DFT results

Task: estimate the r2SCAN+rVV10 result for Zn2ScSbO6 in R3.
Answer: particle flatness (Wulff model) 1.07

Q: What does r2SCAN+U give for Li8Mn4O11 in P1?
A: The electron DOS effective mass is 16 m_e, the effective conduction band density of states (300 K) is 1.7e+21 cm⁻³, the energy offset of the next same-spin conduction band is 0.01 eV, the hole effective mass is 16 m_e, the hole density-of-states effective mass is 11 m_e and the effective DOS N_v (T = 300 K) is 9.7e+20 cm⁻³.